Computed values

| Formula | Space group | Functional | Energy above the convex hull [meV atom⁻¹] | Cohesive energy [eV/atom] | N(E_F) [per eV per atom] | Band value of the electronic specific heat coefficient [mJ/(mol K²)] | Theoretical density [g/cc] |
|---|---|---|---|---|---|---|---|
| La3Zn2 | P4/mmm | r²SCAN | 6 | 3.22 | 0.94 | 11.05 | 6.37 |